Fe2Ni3Cu (space group P4/mmm) was studied in GAM (remark: another spin order may be lower), where its total spin moment equals 7.27 μB/formula unit.